PET-OMat-S (machine-learned potential) run on tetragonal CuAl3P2S2 (#115) finished: shear modulus (VRH average) = 39.80 GPa, Hill Young's modulus E_H = 102.6 GPa, C11 = 148.3 GPa, C12 = 35.34 GPa, C13 = 62.46 GPa, C33 = 112.8 GPa
MACE-MPA-0 (machine-learned potential) run on HfZr3Nb4N4 (I4mm) finished: shear modulus (VRH average) = 92.98 GPa, Hill Young's modulus E_H = 245.5 GPa, C11 = 394.1 GPa, C12 = 140.9 GPa, C13 = 142.8 GPa, C33 = 407.6 GPa
DFT (PBEsol) run on monoclinic LuIn2BiTe4 (#10) (remark: doubtful: differences from other cells or methods may come from unequal k-meshes, smearings or other settings) finished: shear modulus (VRH average) = 20.29 GPa, Hill Young's modulus E_H = 51.17 GPa
DFT (PBEsol) run on monoclinic Mg3Zn3S2Te2Se2 (#8) finished: shear modulus (VRH average) = 19.22 GPa, Hill Young's modulus E_H = 51.36 GPa, maximum phonon frequency at Γ (simulation cell) = 361.9 cm⁻¹, alloy formation enthalpy from the Cm parent compounds Mg3Zn3S2Te4 and Mg3Zn3S2Se4 = 25.52 meV per atom, Hill-averaged Poisson ratio = 0.336, v_L (polycrystal) = 4.337 km s⁻¹